When Cmce Ga(100) on F-43m BP(110) is calculated with r2SCAN+rVV10, the closest atomic contact across the interface is 2.13 Å and the interface dipole potential step ΔV is -1.07 eV. We ran r2SCAN+rVV10 with HSE06 band edges on the Zr(0001)–1L ZrNCl interface (remark: the sheet didn't stay whole; this method failed a lab check: a barrier's change between two contacts, against spectra) and found that its electron Schottky barrier is -0.303 eV and its hole Schottky barrier is 3.18 eV.